{"compound": "VTa₃C₂As₂", "space_group": "No. 156", "method": "r2SCAN meta-GGA", "volume [Å^3/atom]": 13.6}
{"compound": "Ti4Ir5Cu", "space_group": "P4/mmm", "method": "r2SCAN meta-GGA", "volume [Å^3/atom]": 14.5}
{"compound": "intermetallic LaMgAg", "space_group": "No. 187", "method": "r2SCAN meta-GGA", "volume [Å^3/atom]": 25.9}
{"compound": "Fe₃Sb₂O₇Br", "space_group": "No. 160", "method": "r2SCAN+U+rVV10", "volume [Å^3/atom]": 14.7}
{"compound": "scandium rhodium arsenide (ScRhAs)", "space_group": "No. 189", "method": "r2SCAN meta-GGA", "volume [Å^3/atom]": 16.3}
{"compound": "manganese tantalum selenide (MnTa₃Se₈)", "space_group": "No. 164", "method": "r2SCAN+rVV10", "volume [Å^3/atom]": 22.6}
{"compound": "cerium rhodium silicide (Ce₄Rh₁₂Si)", "space_group": "No. 229", "method": "r2SCAN meta-GGA", "volume [Å^3/atom]": 16.5}
{"compound": "strontium indium arsenide (Sr₅In₂As)", "space_group": "No. 140", "method": "r2SCAN meta-GGA", "volume [Å^3/atom]": 36.1}
{"compound": "intermetallic Hf₂Ni₉Cu", "space_group": "No. 123", "method": "r2SCAN meta-GGA", "volume [Å^3/atom]": 12.0}
{"compound": "barium cobalt platinum oxide (Ba₂CoPtO₆)", "space_group": "No. 164", "method": "r2SCAN+U", "volume [Å^3/atom]": 14.2}
{"compound": "barium indium zirconium selenide (BaIn₂ZrSe₆)", "space_group": "No. 2", "method": "r2SCAN meta-GGA", "volume [Å^3/atom]": 30.9}
{"compound": "intermetallic Sr₂Ni₂In", "space_group": "No. 65", "method": "r2SCAN meta-GGA", "volume [Å^3/atom]": 24.4}
{"compound": "intermetallic Fe₅Sn", "space_group": "No. 164", "system": "(0001) in-plane biaxial strain of -4.5%", "method": "PET-OMat-S (machine-learned potential)", "volume [Å^3/atom]": 12.1}
{"compound": "zinc iron tin oxide (ZnFeSnO₄)", "space_group": "No. 74", "method": "r2SCAN meta-GGA", "volume [Å^3/atom]": 11.7}
{"compound": "potassium nickel rhodium chloride (KNiRhCl₆)", "space_group": "No. 162", "method": "DFT (PBEsol)", "volume [Å^3/atom]": 25.2}
{"compound": "barium scandium tungsten oxide (Ba₃Sc₂WO₉)", "space_group": "No. 164", "method": "r2SCAN meta-GGA", "volume [Å^3/atom]": 14.0}